Calculated properties

When rhombohedral VHf$_3$C$_3$N [#160] is calculated with r2SCAN+D3(BJ), the unit cell volume (hexagonal axes) is 270.8 Å³ and the number of atoms in the cell is 24. When tetragonal ordered SrCu$_2$As$_{1.5}$P$_{0.5}$ [#115] is calculated with r2SCAN, the unit cell volume is 181.8 Å³ and the number of atoms in the cell is 10. When rhombohedral RbTe$_2$Se$_6$ [#166] is calculated with PET-MAD-S 1.6 (machine-learned potential), the unit cell volume (hexagonal axes, Z = 6) is 1884 Å³. We ran PBEsol on YGaBr6 [Fm-3m] and found that its unit cell volume (32 atoms) is 1172 Å³. When trigonal LaLi$_3$As$_2$ [#164] is calculated with r2SCAN, the unit cell volume is 115.8 Å³ and the number of formula units Z is 1. We ran mBEEF on rhombohedral Ta$_2$C [#166] and found that its unit cell volume (hexagonal axes, 9 atoms) is 122.2 Å³ and its volume per atom is 13.58 Å³. When monoclinic AlNaS$_2$ [#15] is calculated with r2SCAN, the unit cell volume (Z = 4) is 352.2 Å³. When tetragonal PdGd$_2$Se$_4$ [#122] is calculated with r2SCAN, the unit cell volume (28 atoms) is 770.8 Å³.